First-principles data

| compound | space group | system | method | remark | result |
|---|---|---|---|---|---|
| Ta4CuNi2 | Cmmm | - | EAM (force field) | - | Hill shear modulus 34.35 GPa; polycrystalline Young's modulus (Hill) 95.09 GPa; max. Γ phonon freq. (computed cell) 331.8 cm^-1; Ta4Cu3–Ta4Ni3 mixing energy (P6/mmm endmembers as reference) 5.429 meV/atom; Poisson's ratio (Voigt–Reuss–Hill average) 0.384; longitudinal acoustic velocity (polycrystalline average) 3.562 km s⁻¹ |
| BN | F-43m | complex formed by a N monovacancy and O on the N site (VN–ON) | HSE06 | O_N–v_N(-2) can rearrange into a lower defect; O_N–v_N(-2) has rearranged away from the named sites; O_N–v_N can rearrange into a lower defect; at or just beyond a band edge in HSE06 | charge-state transition level (2-/0) referenced to the VBM 6.13 eV; charge-state transition level (2-/0) under the CBM -0.34 eV |
| ordered Sr0.5Ca0.5Si | Pmc2_1 | - | r2SCAN | - | average net Bader charge per Sr atom 1.27 e; average net Bader charge per Ca atom 1.34 e; average net Bader charge per Si atom -1.30 e |
| Ba5V3O12Cl | P63/m | at 300 K | r2SCAN | - | median phonon mean free path for heat conduction 21 nm; median group velocity vg of the heat carriers 2.3 km s⁻¹; κ-weighted median phonon relaxation time 7.7 ps |
| LaAs2 | P2_1/c | T = 600 K | r2SCAN+rVV10 | - | phonon thermal conductivity (κph) 2.3 W/m·K; lattice thermal conductivity κ_pure of isotopically pure material 2.3 W/m·K; lattice thermal conductivity including grain-boundary scattering (100 nm grains) 1.7 W/m·K; lattice heat diffusivity 1.4 mm²/s; volumetric heat capacity at constant volume 1.63 MJ/(m³ K); anharmonic phonon linewidth as a percentage of phonon frequency (weighted by heat capacity) 2.7 |
| CuK3F6 | P-1 | - | r2SCAN | - | energy above the hull (EAH) 0.0 meV/atom; energy of cohesion 3.74 eV/atom; theoretical density 3.07 g cm⁻³ |
| PtSr4O6 | R-3c | - | r2SCAN | - | phonon cut-off frequency ν_max 579 cm^-1; maximum longitudinal phonon frequency at the Gamma point 579 cm^-1; average phonon wavenumber 279 cm^-1; Debye temperature from the first moment of the phonon density of states 536 K; maximum phonon gap 21 cm^-1; phonon zero-point energy EZP 51.9 meV/atom |
| ordered Hf0.5Ti0.5SiO4 | C222 | ε_[010] = -0.75%, uniaxial | DD-PBE0 | - | computed energy band gap 4.77 eV |
| ZrCe3Rb3Se8 | R-3m | - | HSE06 | - | computed energy band gap 2.42 eV |
| HgSrK2SbAs | Pmc2_1 | - | r2SCAN | - | computed energy band gap 0.34 eV |
| YB | R-3m | - | r2SCAN+rVV10 | - | energy above the hull (EAH) 60 meV/atom; energy of cohesion 5.75 eV/atom; theoretical density 4.85 g cm⁻³ |
| CoFeO5P | Pnma | - | r2SCAN+U | - | bulk modulus K 152 GPa |
| ordered ZrIBr0.5Cl0.5 | P1 | - | LDA | doubtful: the gap is so narrow that the bands may be inverted | effective mass of electrons 0.59 m_e |
| AuPt3Ca2Ge4 | P-4m2 | - | r2SCAN | - | free-carrier plasma frequency 4.82 eV; square root of the mean-square Fermi velocity 6.70 ×10⁵ m/s; ρ0λ product 14.8 ×10⁻¹⁶ Ω m²; minimum plasma frequency 2.53 eV; largest principal value of ωp 5.63 eV; ρλ along the most favorable axis 10.9 ×10⁻¹⁶ Ω m² |
| Ga4Rh5Ba2 | Fmmm | - | r2SCAN | - | Ga quadrupolar coupling magnitude 36.7 MHz; frequency of the uppermost Ga NQR line 19.9 MHz |
| LaCaPTe | R3m | - | r2SCAN+rVV10 | - | bulk modulus K 56 GPa |
| Zr2Ni in contact with AlN(000-1) | - | - | r2SCAN | - | interfacial energy γ 1.44 J/m² |
| Au2V2Ta | I4/mmm | - | r2SCAN | - | ε2^inter(0.5 eV) 52; ε2^inter(0.75 eV) 39; ε2^inter(1 eV) 35; ε2^inter(1.25 eV) 32; ε2^inter(1.5 eV) 29; ε2^inter(2 eV) 28 |
| CsHIBr | Pm | - | r2SCAN+rVV10 shifted to the HSE06 gap | - | threshold energy for direct absorption of 1 per micrometer 5.04 eV; computed absorption edge offset above Eg 0.09 eV; threshold energy for direct absorption of 10 per micrometer 5.16 eV; optical absorption coefficient for vertical transitions at a wavelength of 589 nm 0.00 per μm; ideal solar cell efficiency for a 0.5 μm thick absorber with direct absorption only 0.0 % |
| KHF | C2/m | - | r2SCAN+rVV10 shifted to the HSE06 gap | - | n∞ 1.36; ion-clamped dielectric constant 1.84; n at 589 nm 1.36; long-wavelength birefringence 0.036; optical birefringence at 589 nm 0.038; Abbe number Vd 89 |
| Be2Ge2PAs3 | C2 | - | LDA | - | orientationally averaged effective hole mass (harmonic average) 0.182 m_e |
| TiPtCu | P4/nmm | - | HSE06 | - | formation energy from the elements -0.67 eV/atom |
| Bi2O6S | C2/c | - | r2SCAN | - | S quadrupolar coupling magnitude 0.256 MHz; frequency of the uppermost S NQR line 0.138 MHz |
| ullmannite-type PdSbSe | - | - | PBEsol + SOC | - | energy below which phonons contribute half of the electrical resistivity at 77 K 11 meV |